When AuAlTe₂ in Cc is calculated with r²SCAN+rVV10, the upper limit of the energy barrier to polarisation reversal is 29.1 meV per atom, the upper limit on the depth of the polar energy well is -37.1 meV per atom and the nonpolar reference energy per atom above the polar state is 20.9 meV per atom. We ran r2SCAN on Y₃Ge₆N₁₁ in P4bm and found that its upper limit of the energy barrier to polarisation reversal is 345 meV per atom, its upper bound on the ideal switching field is 49.7 MV/cm and its nonpolar reference energy per atom above the polar state is 345 meV per atom.